Simulation summary

Compound	Space group	Case	Method	Result
GaCrTaO6	P42nm	-	r²SCAN+U	Curie point 14 K; magnetic transition temperature (MFA) 19 K; asymptotic Curie temperature 19 K; bandwidth of spin-wave excitations 9.3 meV; spin-wave stiffness 22 meV Å²; exchange stiffness 0.19 pJ/m
KRaY(BO$_3$)$_2$	R3m	-	HSE	calculated minimum vertical gap between the valence and conduction bands 5.56 eV; calculated E$_g$^SOC 5.57 eV; calculated minimum direct band gap with spin-orbit coupling 5.57 eV
ZnTiF6	R-3	-	HSE	κ$_L$ along the highest-κ$_L$ direction (BTE, HSE06, 300 K) 2.21 W m-1 K-1
orthorhombic perovskite CaCoO$_3$	-	-	r²SCAN+U	C44 81.0 GPa; C55 64.8 GPa; C66 78.9 GPa
Mg$_2$YAg$_3$	P4/mmm	-	HSE	lowest optical phonon frequency at Γ (imaginary shown as negative) 68.85 1/cm
Sr$_5$Ti$_5$O$_{13}$	P$\bar{1}$	-	r²SCAN	E$_{form}$ -3.23 eV/atom
Ba2MgAs2	Cmc21	Se on As's site, site 4a at 0 0.44 0.8	HSE	transition level ε(+/0) measured from the VBM 1.44 eV; transition level ε(+/0) measured down from the CBM 0.02 eV
I4/mmm In(001) on P-421m BaS3(001)	-	-	r²SCAN+rVV10	shortest nearest-neighbour distance across the interface 2.62 Å; interface dipole (ID) -0.89 eV
LiGdSiO$_4$	I$\bar{4}$	-	HSE	calculated minimum vertical gap between the valence and conduction bands 6.53 eV; calculated E$_g$^SOC 6.21 eV; theoretical density 5.40 g cm⁻³; energy above the convex hull of competing phases 87 meV per atom
Sr$_4$Bi$_3$Mn$_7$AlO$_{24}$	R3	-	HSE	site magnetic moment (max.) 2.49 Bohr magnetons; μ_0M_s 0.08 T
BaFe2Ga9	P6/mmm	-	r²SCAN	mean Bader charge on barium atoms 1.24 e; mean Bader charge on iron atoms -0.40 e; mean Bader charge on gallium atoms -0.05 e
W$_2$MoCo$_2$Ni$_7$	C2/m	under biaxial strain of -3% in the (010) plane	GGA-PBEsol	mean atomic volume 11.2 Å³ per atom
TiNiP(001) surface	Pnma	13.7 Å thick film	r²SCAN	E$_{vac}$ − E$_F$ 3.80 eV
Sn$_2$TeSe$_3$	Pm	-	r²SCAN+rVV10	calculated minimum direct band gap with spin-orbit coupling 0.26 eV
PdGeF$_6$(01$\bar{1}$2) surface	R$\bar{3}$	outermost layer F, subsurface 2 F, from the bulk band edges	HSE	E$_{vac}$ − E$_{VBM}$ 10.14 eV
PdPt2As	Cmcm	-	r²SCAN	density of states at the Fermi level with spin-orbit coupling 0.34 per eV per atom
YbRh	Pm-3m	(100) surface, ending in half a plane of Rh over Yb	r²SCAN	local moment on the ytterbium atoms nearest the surface 0.53 Bohr magnetons
Rb2Tm2PuS6	C2/m	-	r²SCAN+rVV10	net magnetisation without the 4f contribution 0.00 μB per formula unit
Mg$_2$SnGeN$_4$	Pmn2$_1$	-	r²SCAN shifted to the HSE06 gap	calculated onset energy in excess of the band gap E$_g$ 0.06 eV; direct absorption onset at α = 10 μm⁻¹ 3.86 eV; direct-transition absorption coefficient α(589 nm) 0.00 per μm; ideal solar cell efficiency for a 0.5 μm thick absorber with direct absorption only 7.2 %
C$_4$H$_6$N$_2$O	C2/c	-	r²SCAN+rVV10 shifted to the HSE06 gap	direct absorption onset at α = 1 μm⁻¹ 5.87 eV; calculated onset energy in excess of the band gap E$_g$ 0.11 eV; direct absorption onset at α = 10 μm⁻¹ 5.95 eV; direct-transition absorption coefficient α(589 nm) 0.00 per μm; ideal solar cell efficiency for a 0.5 μm thick absorber with direct absorption only 0.0 %
potassium tetrafluorocobaltate(II)	C2/m	-	r²SCAN+U and HSE06	frequency of the most intense IR-active phonon 369 1/cm; band strength A of the most intense IR absorption 268 km/mol; combined IR intensity of all vibrational modes 1274 km/mol; maximum polar LO phonon wavenumber 513 1/cm
magnesium pyrovanadate	P$\bar{1}$	under biaxial strain of -3% in the (010) plane	HSE	calculated minimum direct band gap 4.312 eV
Sc$_4$CuGa$_3$	R$\bar{3}$m	-	r²SCAN	Sc–Ga nearest-neighbor distance 2.80 Å; Sc–Cu nearest-neighbor distance 2.85 Å
Cd$_2$Hg$_2$ZnSe$_3$S$_2$	Cm	-	Stillinger-Weber (force field)	mean atomic volume 25.6 Å³ per atom